Simulation summary

| Formula | Space group | Method | Result |
|---|---|---|---|
| Sc2W2BC2 | P1 | GGA-PBEsol | unit cell volume 182.0 Å³; number of formula units Z 2 |
| MoV₃O₈ | Cmmm, orthorhombic | r²SCAN | unit cell volume (Z = 2) 244.1 Å³; volume per atom 10.17 Å³ |
| Cs2N3I | P4/mbm | PBEsol+D3(BJ) | unit cell volume 331.9 Å³; number of atoms in the cell 12; volume per atom 27.66 Å³ |
| Mo₂ZrO₈ | C2/m, monoclinic | PET-OMat-S+D3(BJ) (machine-learned potential) | unit cell volume 338.9 Å³; number of formula units Z 2; volume per atom 15.40 Å³ |
| TaAu3 | P63/mmc | PET-OMat-S (machine-learned potential) | unit cell volume 143.1 Å³; number of formula units Z 2 |
| ZnSrBa | P4/mmm, tetragonal | GGA-PBEsol | unit cell volume 226.8 Å³; number of atoms in the cell 6 |
| La₄S₂Br₃ | P3̄m1, trigonal | r²SCAN+rVV10 | unit cell volume 258.9 Å³; number of formula units Z 1 |
| Na3NpV2S6 | C2/m | r²SCAN | unit cell volume 475.0 Å³; number of atoms in the cell 24 |
| AgTa₂ | P3̄m1, trigonal | GGA-PBEsol | unit cell volume (3 atoms) 52.58 Å³ |
| V6PdGa | Pm-3 | MACE-MPA-0 (machine-learned potential) | unit cell volume 109.5 Å³; number of atoms in the cell 8 |
| Al₆AuCa | P4/mmm, tetragonal | GGA-PBEsol | unit cell volume (Z = 1) 156.6 Å³ |
| SnZnMgO₄ | Imma, orthorhombic | r²SCAN | unit cell volume 320.9 Å³; number of formula units Z 4 |
| Sr₂Se₃O₈ | P1̄, triclinic | r²SCAN | unit cell volume (Z = 2) 442.3 Å³; volume per atom 17.01 Å³ |
| CaHfO3 | R-3 | r²SCAN | unit cell volume (hexagonal axes, Z = 6) 403.8 Å³ |
| V2InN | P63/mmc | r²SCAN | unit cell volume 104.3 Å³; number of formula units Z 2; volume per atom 13.04 Å³ |
| Al₂W₅C₃ | R3̄m, rhombohedral | GGA-PBEsol | unit cell volume (hexagonal axes, 30 atoms) 379.4 Å³ |